DFT results

## Fr₃Ca₂H₇ (No. 139)
r²SCAN results
effective hole mass parallel to the ab plane: 0.84 m_e
c-axis hole effective mass: 16 m_e

## VOF₃ (No. 14)
r²SCAN+rVV10 results
b-axis hole effective mass: 13 m_e
hole eff. mass (19° from a): 18 m_e
effective mass of holes at 19° to the ab-plane normal: 29 m_e

## RbSiSe₃ (No. 2)
r²SCAN+rVV10 results
hole effective mass at 21° from the a* axis: 0.87 m_e
m*_h (22° off [101̄]): 2.5 m_e
m*_h (11° off [11̄1]): 4.0 m_e

## Ba₃Y₂O₆ (No. 55)
r²SCAN results
hole effective mass along [100]: 1.9 m_e
c-axis hole effective mass: 2.4 m_e